[DFT (r2SCAN)] InLa2Pd4Sn3 (P-4m2, No. 115): principal component of the electric field gradient at the lanthanum site = 3.55 ×10²¹ V/m², quadrupole asymmetry parameter for lanthanum = 0.41, unsigned quadrupole coupling constant (QCC) of La = 17.7 MHz, highest nuclear quadrupole resonance frequency of lanthanum = 3.72 MHz, principal component of the electric field gradient at the indium site = -5.98 ×10²¹ V/m², quadrupole asymmetry parameter for indium = 0.00
[r2SCAN+rVV10] C2/m AlNbO4(001)/P4mm PbTiO3(100) interface: work of separation = 2.07 J/m^2, shortest nearest-neighbour distance across the interface = 1.92 Å, interface dipole (ID) = 0.89 eV
[HSE06 with spin–orbit coupling] AsCa2O7P (Cm, No. 8), hole carriers: absolute Seebeck coefficient S(T = 300 K) at doping level N = 1e+18 cm⁻³ = 681 μV/K, absolute Seebeck coefficient S(T = 300 K) at doping level N = 1e+19 cm⁻³ = 483 μV/K, absolute Seebeck coefficient S(T = 300 K) at doping level N = 1e+20 cm⁻³ = 287 μV/K, absolute Seebeck coefficient S(T = 300 K) at doping level N = 1e+21 cm⁻³ = 111 μV/K
[DFT (r2SCAN)] HfOsSi (P-62m): E_f = -0.89 eV per atom
[r2SCAN with the coupling to phonons] Nb2Ti (P21/m, No. 11), spin-orbit: if heavy: Sommerfeld coefficient γ (r2SCAN, SOC-corrected where applicable) = 19.14 mJ/(mol K²)
[r2SCAN+DMFT at 600 K with a fixed double counting, paramagnetic] Fe5Al3B2 (P4/mbm): Eg (DMFT, paramagnetic) = 0.0 eV, largest single-axis instantaneous local moment from dynamical mean-field theory = 1.74 μ_B, long-lived local magnetic moment (DMFT) = 0.63 μ_B
[vdW-DF3-opt2] Mo3Rh2Ni (P-6m2): mean atomic volume = 14.1 Å³/atom
[MACE-MPA-0 (machine-learned potential)] CoCu3Sn4 (P4/mmm) (remark: doubtful: it relaxed to a cell whose proportions differ from the given one's by over 8%; without LO-TO splitting): highest Γ-point phonon frequency = 148 cm^-1
[r2SCAN+rVV10] C13H14N6O2 (P-1): energy above hull (E_hull) = 248 meV/atom, cohesive energy per atom = 4.88 eV per atom, crystallographic density Dx = 1.50 g/cc
[r2SCAN+rVV10] AlBa3Bi3 (Cmce, No. 64): avg. Bader charge (Ba) = 1.29 e, avg. Bader charge (Al) = 1.22 e, avg. Bader charge (Bi) = -1.70 e
[DFT (r2SCAN)] O9SbV3 (Cc, No. 9): electron effective mass m* = 2.00 m0
[DFT (r2SCAN)] Ca3Ga4Ge2 (C2/m, No. 12) (remark: metallic, and in good metals electrons carry most of the heat): bulk-to-shear modulus ratio = 1.30, P-wave velocity VP = 5.00 km s⁻¹, transverse speed of sound = 3.08 km s⁻¹, average sound velocity = 3.40 km s⁻¹, Debye temperature = 359 K, κL,min = 0.78 W m⁻¹ K⁻¹
[B3LYP] tetragonal AgInS2 (remark: without LO-TO splitting): highest Γ-point phonon frequency = 314 cm^-1
[DFT (r2SCAN)] Mn3Si4 (I4/mmm): magnetic polarization J = 0.12 T, spin polarization at the Fermi level = -85 %
[rVV10] C20H8N2S4 (P21, No. 4), under an applied pressure of 6 GPa: computed band gap = 1.36 eV
[hybrid DFT (HSE06)] AlNaTe3 (P21/c, No. 14): computed band gap = 1.49 eV
[hybrid DFT (HSE06)] K2Po2Zn (Ibam, No. 72): computed Eg (direct) = 2.04 eV, computed band-gap energy (incl. SOC) = 1.28 eV, computed minimum direct band gap with spin-orbit coupling = 1.28 eV
[r2SCAN+rVV10] amorphous La63Al19Hf9Y9 oxynitride with 32% N (remark: a learned potential made the glass; this method failed its lab check; its conductivities tend to be low): AF thermal conductivity at 600 K = 0.789 W m⁻¹ K⁻¹
[DFT (r2SCAN)] Bi3LuO6 (R3, No. 146), (01-12) surface plane: surface energy = 0.41 J/m^2
[HSE06 with spin–orbit coupling] Hg2P2O7·2H2O (P-1, No. 2), conduction electrons: peak τ-scaled power factor σS²/τ at 300 K = 2.9 ×10¹⁰ W/(m K² s), peak τ-scaled power factor σS²/τ at 600 K = 8.1 ×10¹⁰ W/(m K² s), peak τ-scaled power factor σS²/τ at 900 K = 14 ×10¹⁰ W/(m K² s)
[DFT (r2SCAN)] ordered Ga0.5Al0.5P (R3m, No. 160): bulk-to-shear modulus ratio = 1.64, P-wave velocity VP = 7.08 km s⁻¹, transverse speed of sound = 4.11 km s⁻¹, average sound velocity = 4.56 km s⁻¹, Debye temperature = 496 K, κL,min = 1.1 W m⁻¹ K⁻¹
[hybrid DFT (HSE06)] ordered Cd0.5Mg0.5Se0.25Te0.75 (P3m1, No. 156), under +4.5% shear between [1-100] and [11-20]: computed Eg^dir = 1.908 eV
[DFT (r2SCAN)] ordered Sr0.75Ca0.25Se2 (P2, No. 3), uniaxially strained by +0.8% along [001] (remark: without LO-TO splitting): highest Γ-point phonon frequency = 249 cm^-1
[DFT (r2SCAN)] In7Zn (Fm-3m, No. 225): ħω_p = 9.42 eV, root mean square (RMS) electron velocity on the Fermi surface = 15.3 ×10⁵ m/s, electrical resistivity times electron MFP = 8.76 ×10⁻¹⁶ Ω m²
[DFT (r2SCAN)] a-Si63N26H11 (2.630 g/cc) (remark: a learned potential made the glass): total dielectric constant (electronic + ionic) = 14.972
[DFT (r2SCAN)] C3CsMnN3S3 (P21/c, No. 14): linear pressure coefficient of Eg = -53.1 meV/GPa, computed hydrostatic deformation potential of the gap (dE_g/dlnV) = 0.69 eV, computed aV (lowest direct gap) = 0.69 eV, slope of ln(magnetic moment) vs. ln(volume) = 0.03, bulk modulus B = 13.0 GPa
[r2SCAN+rVV10] AgCl2F2 (P4/mbm, No. 127): Ag 4d orbital occupancy per atom = 9.3, occupied Ag 4d band centre relative to the VBM = -2.66 eV, Cl 3p orbital occupancy per atom = 4.8, occupied Cl 3p band centre relative to the VBM = -3.12 eV, F 2p orbital occupancy per atom = 5.6, occupied F 2p band centre relative to the VBM = -3.09 eV
[DFT (r2SCAN)] Bi4MgO9 (P2/c, No. 13): hole effective mass along the b axis = 1.8 m0, m* of holes at 11° from the a-axis = 2.1 m0, hole mass 11° off the ab-plane normal = 9.6 m0
[DFT (r2SCAN)] Li3GeS2 (R-3m): E_f = -1.18 eV per atom
[B3LYP] orthorhombic Ba2O4Si (Pnma, No. 62): computed Eg (direct) = 6.64 eV
[DFT (r2SCAN)] CuLa2Rh (P21/m, No. 11): principal component of the electric field gradient at the rhodium site = 4.99 ×10²¹ V/m², quadrupole asymmetry parameter for rhodium = 0.31, principal component of the electric field gradient at the copper site = 4.26 ×10²¹ V/m², quadrupole asymmetry parameter for copper = 0.63, unsigned quadrupole coupling constant (QCC) of Cu = 22.6 MHz, highest nuclear quadrupole resonance frequency of copper = 12.1 MHz
[r2SCAN+rVV10] P-3m1 PtSe2(0001)/Pm-3m Ca3PN(110) interface: shortest nearest-neighbour distance across the interface = 2.86 Å, interface dipole (ID) = 2.77 eV